First-principles data

formula & symmetry & case & theory & remark & result \\
\hline
antimony tritelluride & P6_3mc, #186 & temperature: 600, bands: hse06, carriers: holes, doping: 19 & perturbation theory (r2SCAN) & - & high-frequency dielectric constant used as input to AMSET 33.1 \\
CoTiTeO6 & P-31c, #163 & - & r2SCAN+U & - & shear modulus 63.9 GPa; Young's modulus of elasticity 167 GPa; Poisson ratio (ν) 0.31; crystal density 5.47 g/cm^3; bulk modulus (K) 135 GPa; universal anisotropy index A^U 0.53 \\
Co37Fe30Zr20Ni13 metallic glass & - & - & r2SCAN meta-GGA & a learned potential made the glass & mass per unit volume 7.973 g/cm^3; bond length (mean) 2.669 angstrom; formation energy -0.0529 eV/atom \\
Sr4Ca2SnGeS8 & C2/m, #12 & - & mBEEF & doubtful: it includes the strain energy of another functional's geometry & ΔE_f -1.82 eV/atom \\
Ca2Ag & P-62m, #189 & - & r2SCAN+SOC & doubtful & density of states within about 0.2 eV of the Fermi energy 0.628 states/eV per atom \\
GaAs/Al0.9375Ga0.0625As0.9375P0.0625 on GaAs(110) & - & - & HSE06 + spin-orbit coupling & - & conduction band offset E_c(Al0.9375Ga0.0625As0.9375P0.0625) − E_c(GaAs) 0.101 eV; valence band offset E_v(GaAs) − E_v(Al0.9375Ga0.0625As0.9375P0.0625) 0.575 eV; calculated energy gap of GaAs 1.30 eV; calculated energy gap of Al0.9375Ga0.0625As0.9375P0.0625 1.98 eV \\
PdTeSe4 & C2/m, #12 & - & r2SCAN+rVV10 & - & percentage of solar radiation absorbed by an opaque slab 48 %; visible light transmittance of a 10 nm film 15 %; spectral extent of optical hyperbolicity 0.00 eV; average imaginary part of the interband relative permittivity (800–2500 nm) 9.3 \\
a-Sn33.33O66.67 (at.%) & - & Mo(Sn), ⟨…⟩ over sites & HSE06 hybrid DFT & this method failed its lab check; a learned potential made the glass & effective on-site correlation energy U at charge +1 0.77 eV \\